First-principles data

[r2SCAN+U+rVV10] Rb₂NiMnBr₆ [Fm3̄m, cubic]: first-neighbor distance r(Ni–Br) = 2.56 angstrom, first-neighbor distance r(Mn–Br) = 2.65 angstrom, first-neighbor distance r(Rb–Br) = 3.69 angstrom
[r2SCAN+rVV10] Y6BiSb2Se3 [C2/m]: first-neighbor distance r(Y–Se) = 2.92 angstrom, first-neighbor distance r(Y–Sb) = 3.03 angstrom, first-neighbor distance r(Y–Bi) = 3.07 angstrom
[r2SCAN+rVV10] AgGe₂Te₄ [P4̄2m, tetragonal]: first-neighbor distance r(Ge–Te) = 2.69 angstrom, first-neighbor distance r(Ag–Te) = 2.72 angstrom
[r2SCAN+rVV10] In₂Te₃ [C2/m, monoclinic]: first-neighbor distance r(In–Te) = 2.74 angstrom
[r2SCAN+U] SrCaFeNbO₆ [F4̄3m, cubic]: first-neighbor distance r(Nb–O) = 1.97 angstrom, first-neighbor distance r(Fe–O) = 1.99 angstrom, first-neighbor distance r(Ca–O) = 2.80 angstrom, first-neighbor distance r(Sr–O) = 2.80 angstrom
[r2SCAN] Mg₂Au₆Ga [P4₂/mnm, tetragonal]: first-neighbor distance r(Au–Ga) = 2.65 angstrom, first-neighbor distance r(Mg–Au) = 2.77 angstrom
[r2SCAN+rVV10] Rb₂CuI₃ [C2/c, monoclinic]: first-neighbor distance r(Cu–I) = 2.52 angstrom, first-neighbor distance r(Rb–I) = 3.59 angstrom
[r2SCAN] La₂Ni₃Si₆ [Cmmm, orthorhombic]: first-neighbor distance r(Ni–Si) = 2.33 angstrom, first-neighbor distance r(La–Si) = 3.11 angstrom
[r2SCAN+rVV10] La₆ScSe₈ [Fm3̄m, cubic]: first-neighbor distance r(Sc–Se) = 2.81 angstrom, first-neighbor distance r(La–Se) = 3.01 angstrom
[r2SCAN] HfCr₆Ge₆ [Amm2, orthorhombic]: Cr–Cr nearest-neighbor distance = 2.50 angstrom, first-neighbor distance r(Cr–Ge) = 2.53 angstrom, Ge–Ge nearest-neighbor distance = 2.63 angstrom, first-neighbor distance r(Hf–Ge) = 2.81 angstrom
[r2SCAN] Ag2MgGeO4 [I-4]: first-neighbor distance r(Ge–O) = 1.76 angstrom, first-neighbor distance r(Mg–O) = 1.95 angstrom, first-neighbor distance r(Ag–O) = 2.37 angstrom
[r2SCAN] Zr₂CuB₂ [Cmmm, orthorhombic]: B–B nearest-neighbor distance = 1.78 angstrom, first-neighbor distance r(Zr–B) = 2.49 angstrom, first-neighbor distance r(Cu–B) = 2.56 angstrom
[r2SCAN+rVV10] C₁₇H₁₅BrO [P2₁, monoclinic]: first-neighbor distance r(H–O) = 0.99 angstrom, first-neighbor distance r(C–H) = 1.08 angstrom, C–C nearest-neighbor distance = 1.34 angstrom, first-neighbor distance r(C–Br) = 1.90 angstrom
[r2SCAN] Ca₄Co₂NiC₅ [C2/m, monoclinic]: C–C nearest-neighbor distance = 1.30 angstrom, first-neighbor distance r(Co–C) = 1.81 angstrom, first-neighbor distance r(Ni–C) = 1.85 angstrom, first-neighbor distance r(Ca–C) = 2.55 angstrom
[r2SCAN+rVV10] FrCuCmS₃ [Cmcm, orthorhombic]: first-neighbor distance r(Cu–S) = 2.29 angstrom, d_NN(Cm–S) = 2.72 angstrom, first-neighbor distance r(Fr–S) = 3.59 angstrom